When the (10-17) surface of Zr2Nb2C3 (space group R-3m) is calculated with r2SCAN, the surface energy is 1.96 J m⁻².
We ran r2SCAN on the (101) surface of TiIrGe (space group Pnma) and found that its surface energy is 1.85 J m⁻².
We ran PBEsol on the (110) facet of Zr2NbPd (space group P4/mmm, no. 123) (t_film = 4.7 Å) and found that its surface energy is 1.82 J m⁻².
We ran PBEsol on the (100) facet of Ag5Cu3 (space group C2/m, no. 12) (t_film = 13.5 Å) and found that its surface energy is 1.36 J m⁻².
When the (110) facet of MgZnRhO4 (space group Imma, no. 74) (terminated by a half-occupied layer of Zn, with MgRhO4 beneath) is calculated with r2SCAN, the surface energy is 1.44 J m⁻².
When the (100) surface of spinel CdCr2S4 (space group Fd-3m) is calculated with r2SCAN (remark: may be polar), the surface energy is 0.93 J m⁻².
We ran r2SCAN on the (001) facet of Li2Ga2TiGeO8 (space group P2_12_12_1, no. 19) and found that its surface energy is 0.83 J m⁻².
When the (11-20) facet of Ti2CSb (space group R-3m, no. 166) (t_film = 9.6 Å) is calculated with r2SCAN, the surface energy is 1.68 J m⁻².